crystal & symmetry & method & cell volume [Å³] & number of formula units Z \\
\hline
CdMg₂STe₂ & C222 & hybrid DFT (HSE06) & 323.0 & 2 \\